We ran r2SCAN+SOC on Cs$_2$Ge$_2$S$_5$ in No. 15 and found that its valence-band spin splitting is 0.00 meV, its valence-band spin-splitting coefficient α is 0.00 eV Å, its CB spin splitting is 0.00 meV and its conduction-band spin-splitting constant α is 0.00 eV Å.